According to DFT-PBEsol, tetragonal PdS in No. 131 has an entropy at 298.15 K of 55.94 J/(mol K). As measured, PdS (P42/m) has a standard entropy of 46 J/(mol K) (298 K).
At the DFT-PBEsol level, hexagonal Na₃As in No. 194 shows an entropy at 298.15 K of 158.44 J/(mol K). Measurements on Na3As (P63/mmc) find a standard entropy of 130 J/(mol K) (single crystal, 298.15 K).